V₃LiCl₈ in No. 166 was studied in r2SCAN+U+rVV10, where its E_f equals -1.66 eV atom⁻¹.
Within r2SCAN+rVV10, NpFrS₂ in No. 194 is found to have an E_f of -1.88 eV atom⁻¹.